First-principles data

r²SCAN predicts that Ga2Co3Mg (P4/mmm, #123) has a bulk modulus of 109 GPa.

r²SCAN gives Ga3Pt4LaSr2 (P-4m2, #115) a field gradient Vzz (Sr) of 2.73 ×10²¹ V/m², a field gradient's asymmetry (Sr) of 0.57, a quadrupole coupling size (Sr) of 20.1 MHz, a highest NQR line (Sr) of 3.26 MHz, a field gradient Vzz (La) of 19.2 ×10²¹ V/m² and a field gradient's asymmetry (La) of 0.00.

PBEsol + SOC predicts that ZnZr5Sb3 (P63/mcm, #193) has a resistivity at 300 K (a) of 61 μΩ cm and a resistivity at 300 K (c) of 38 μΩ cm.

r²SCAN gives Mn3Fe4 (I4/mmm) a unscreened plasma energy of free electrons of 3.25 eV, a least unscreened plasma energy over polarisations of 1.46 eV, a lowest plasmon of 15.39 eV, a plasmonic quality −ε1/ε2 at 633 nm of 0.05, a sunlight absorbed by an opaque piece of 38 % and a daylight through a 10 nm film of 17 %.

r²SCAN predicts that CaLa2Sc (P4/mmm) has a quadrupole coupling size (La) of 7.40 MHz, a highest NQR line (La) of 1.59 MHz, a field gradient Vzz (Sc) of 1.65 ×10²¹ V/m², a field gradient's asymmetry (Sc) of 0.00, a quadrupole coupling size (Sc) of 8.76 MHz and a highest NQR line (Sc) of 1.88 MHz.

r2SCAN+rVV10 gives Ba2MgAg3Sb4 (P-4m2) a unscreened plasma energy of free electrons of 4.14 eV, a least unscreened plasma energy over polarisations of 0.32 eV, a lowest plasmon of 11.28 eV, a sunlight absorbed by an opaque piece of 54 %, a daylight through a 10 nm film of 32 % and a width of hyperbolic range of 0.84 eV.

r2SCAN+rVV10 predicts that AlLiH4 (I41/a, #88) has a mean phonon frequency (Li) of 222 cm-1, a mean phonon frequency (Al) of 245 cm-1 and a mean phonon frequency (H) of 1059 cm-1.

r2SCAN + SOC gives n-type conduction in U3SrK4O12 (Im-3m, #229) (remark: The undoped crystal's own electrons and holes change the coefficient by 10 μV/K or more up to 10¹⁸ per cm³ at 900 K, and the second set's often at heavier doping and lower temperature too. Those values hang on the gap, and on giving electrons and holes the same relaxation time. r2SCAN usually makes a gap too narrow; The electrons are so heavy that they may hop rather than move in bands, which the calculation assumes) a highest power factor over relaxation time (300 K) of 3.0 ×10¹⁰ W/(m K² s), a highest power factor over relaxation time (600 K) of 4.0 ×10¹⁰ W/(m K² s) and a highest power factor over relaxation time (900 K) of 5.2 ×10¹⁰ W/(m K² s).

HSE predicts that Li4K2AsSb (Pmm2, #25) has a computed smallest direct gap of 1.289 eV.

r²SCAN gives AlGa8Y2 (P4/mmm, #123) an interband ε2 (0.5 eV) of 173, an interband ε2 (0.75 eV) of 92, an interband ε2 (1 eV) of 59, an interband ε2 (1.25 eV) of 42, an interband ε2 (1.5 eV) of 37 and an interband ε2 (2 eV) of 28.

r²SCAN predicts that Zn2PdBa (R-3m, #166) has a width of hyperbolic range of 0.00 eV and a mean interband ε2 from 800 to 2500 nm of 30.

r2SCAN+rVV10 predicts that 121Sb Mössbauer spectroscopy of InCs3Sb2 (Ibam, #72) has an isomer shift against InSb (Sb) of 0.34 mm/s, a quadrupole coupling (Sb) of 11.52 mm/s, a field gradient Vzz (Sb) of -26.3 ×10²¹ V/m² and a field gradient's asymmetry (Sb) of 0.20.

Measurements on KCl (phase not stated) find an electronic permittivity of 2.2 (from n squared). Measurements on KCl (sylvite, Fm-3m) find a refractive index of 1.4904 (at 589.33 nm, in air). r2SCAN+rVV10 shifted to the HSE06 gap predicts that B2 KCl (Pm-3m) has a refractive index at long wavelengths of 1.63, an electronic permittivity of 2.65, a refractive index at 589 nm of 1.64, a Abbe number of 52, an onset of direct absorption at 1 per μm of 6.76 eV and a computed onset above band gap of 0.25 eV.

r²SCAN gives SmSO5H (P21/c, #14) an elastic constant (C44) of 39.3 GPa, an elastic constant (C55) of 68.4 GPa, an elastic constant (C66) of 40.0 GPa, an elastic constant (C15) of -0.1 GPa, an elastic constant (C25) of 11.1 GPa and an elastic constant (C35) of -6.6 GPa.

r2SCAN+rVV10 predicts that La2OTe2 (Ibam, #72) has an energy above hull of 45 meV/atom, a cohesive energy of 5.83 eV/atom, a density of 6.50 g/cm³ and a formation energy with spin-orbit coupling of -2.564 eV/atom.

r²SCAN gives Ag2AuZn2 (C2/m) an electrons per atom (filled shells, Ag 4d) of 9.9, a band centre from the Fermi level (filled shells, Ag 4d) of -5.10 eV, an electrons per atom (filled shells, Au 5d) of 9.8, a band centre from the Fermi level (filled shells, Au 5d) of -4.92 eV, an electrons per atom (filled shells, Zn 3d) of 10 and a band centre from the Fermi level (filled shells, Zn 3d) of -7.80 eV.

r²SCAN gives CuFe4Ti (F-43m, #216) a nearest neighbours (Fe–Fe) of 2.37 Å, a nearest neighbours (Ti–Fe) of 2.79 Å and a nearest neighbours (Fe–Cu) of 2.80 Å.

HSE gives double perovskite MoZnBa2O6(1 0 0) (outermost layer half a layer of Ba, subsurface O, from the bulk band edges) a surface ionization energy of 5.02 eV.

HISS gives COS (R3m, #160) a computed band gap of 6.74 eV.

r2SCAN with HSE06 band edges predicts that S vacancy in zinc-blende CdS (F-43m) has a zero phonon line (electron capture at charge +1) of 1.28 eV, a mean phonon energy (electron capture at charge +1) of 9 meV and a classical barrier to nonradiative capture (electron capture at charge +1) of 0.01 eV.

r2SCAN+rVV10 predicts that SnIn2S (I-42d, #122) has a mean on site force constant (In) of 104 N/m, a mean on site force constant (Sn) of 139 N/m and a mean on site force constant (S) of 88 N/m.

r²SCAN gives La3ZnAl (Cmcm) a mean Bader charge (La) of 0.81 e, a mean Bader charge (Zn) of -1.04 e and a mean Bader charge (Al) of -1.38 e.

r²SCAN predicts that Ba2ZnO3 (C2/c) has a mean electron effective mass of 0.39 electron masses.

r²SCAN gives Sr2RhTiO6 (Fm-3m) a colour CIELAB (L*) of 52, a colour CIELAB (a*) of 1, a colour CIELAB (b*) of -8 and a colour CIELAB (C*) of 8.